Computed values

[LDA] CdHg₂Se₃ (cadmium mercury selenide) (C222, No. 21): volume of the conventional unit cell (24 atoms) = 669.5 Å³
[PBEsol] SrAuAl (Pnma): unit cell volume (Z = 4) = 275.4 Å³